First-principles data

According to HSE, Ba2SeTe (P4/mmm) has a cell volume V of 161.1 Å³, a number of atoms in the cell of 4 and a volume per atom of 40.28 Å³.

According to MS2, L21 HfPd2Sn has a cell volume V (Z = 4) of 277.2 Å³.

At the GFN1-xTB (tight binding) level, W3HfS8 (P-6m2) shows a cell volume V (12 atoms) of 217.1 Å³.

At the HSE level, SnSi2O6 (C2/c) shows a cell volume V (36 atoms) of 438.5 Å³.

According to r²SCAN, YNb2Co9 (R-3m) has a cell volume V (hexagonal axes, 36 atoms) of 477.0 Å³.

At the GGA-PBEsol level, SiO2 (I41/amd) shows a cell volume V (Z = 4) of 103.7 Å³ and a volume per atom of 8.638 Å³.

At the MACE-MPA-0 (machine-learned potential) level, SrSc2NbO6 (R32) shows a cell volume V (hexagonal axes) of 392.3 Å³ and a number of formula units Z of 3.

At the r²SCAN level, ZnGe2P (Pmm2) shows a cell volume V of 84.00 Å³, a number of atoms in the cell of 4 and a volume per atom of 21.00 Å³.

According to r²SCAN, Cu3RuO6 (R-3) has a cell volume V (hexagonal axes) of 603.6 Å³, a number of atoms in the cell of 60 and a volume per atom of 10.06 Å³.

According to GGA-PBE, GaAlSiO5 (Pc) has a cell volume V of 370.8 Å³ and a number of formula units Z of 4.

According to HSE, Al2Cr4O9 (P-3c1) has a cell volume V (Z = 2) of 276.6 Å³.

At the r²SCAN level, HfNb2N (P4/nmm) shows a cell volume V of 120.8 Å³ and a number of formula units Z of 2.